Computed values

* Nb2CP MAX phase: DFT-r2SCAN constant-volume heat capacity at 50 K 8.4 J/(mol K), constant-volume heat capacity at 100 K 33.6 J/(mol K), constant-volume heat capacity at 200 K 65.6 J/(mol K), constant-volume heat capacity at 298 K 80.4 J/(mol K), constant-volume heat capacity at 600 K 94.0 J/(mol K), constant-volume heat capacity at 1000 K 97.6 J/(mol K)
* V3MoRh6 (space group P21/m, #11): DFT-r2SCAN energy above the convex hull 30 meV/atom, E_coh 5.59 eV atom⁻¹, density of states at the Fermi energy 0.80 per eV per atom, bare Sommerfeld coefficient 18.8 mJ/(mol K²), theoretical density 10.48 g/cm^3